Re2NS2Cl11 [C2/c]
functional: r2SCAN+rVV10
Curie Weiss temperature: -286 K

AlPdF6 [#2]
functional: r2SCAN meta-GGA
Curie Weiss temperature: -0.97 K

CaMn2AsO4 [C2]
functional: r2SCAN+U
Curie Weiss temperature: -382 K

CuMoO4 (copper molybdate) [#13]
functional: r2SCAN+U
Curie Weiss temperature: -3.1 K

Y8C3S [#166]
functional: r2SCAN meta-GGA
Curie Weiss temperature: 65 K

TiSc2Li3S6 [#12]
functional: r2SCAN meta-GGA
Curie Weiss temperature: -28 K

RbGdS2O8 [#13]
functional: r2SCAN meta-GGA
Curie Weiss temperature: -0.029 K

Mn5ZnCl12 [#12]
functional: r2SCAN+U+rVV10
Curie Weiss temperature: 2.5 K

IrCs2OCl5 [#63]
functional: r2SCAN+rVV10
Curie Weiss temperature: -12 K

Sc2YSb [#63]
functional: r2SCAN meta-GGA
Curie Weiss temperature: 321 K

TiMnCaSrO6 [#4]
functional: r2SCAN+U
Curie Weiss temperature: -87 K

Gd2LiCsO4 [#63]
functional: r2SCAN meta-GGA
Curie Weiss temperature: -19 K

RuAlCa2O6 [#12]
functional: r2SCAN meta-GGA
Curie Weiss temperature: -272 K

Ca2CoPdO5 [Cmc21]
functional: r2SCAN meta-GGA
Curie Weiss temperature: -139 K

CoNaRbI4 [#11]
functional: r2SCAN+U+rVV10
Curie Weiss temperature: -10 K

Ti2RhGa [P4/mmm]
functional: r2SCAN meta-GGA
Curie Weiss temperature: 237 K

VZr2Si2 [#127]
functional: r2SCAN meta-GGA
Curie Weiss temperature: -180 K

Cr3Hf2Si [#194]
functional: r2SCAN meta-GGA
remark: The state that began with all its spins parallel has lost its moments, and lies 20 meV per spin above this order in r2SCAN, which is far less than parallel spins do in the model. So its spins don't follow the model, and none of these values can be relied on
Curie Weiss temperature: -952 K

MnLaN2 [#59]
functional: r2SCAN meta-GGA
Curie Weiss temperature: -965 K

CaCu3Pt4O12 [Im-3]
functional: r2SCAN meta-GGA
Curie Weiss temperature: -37 K

VInRbCl6 [#163]
functional: r2SCAN+U+rVV10
Curie Weiss temperature: -20 K

Ta4FeCoO12 [#65]
functional: r2SCAN+U
Curie Weiss temperature: -7.9 K

LiCuMn2O6 [Cm]
functional: r2SCAN+U
Curie Weiss temperature: -34 K

Cs4CoCl6 [Cc]
functional: r2SCAN+U+rVV10
Curie Weiss temperature: -3.0 K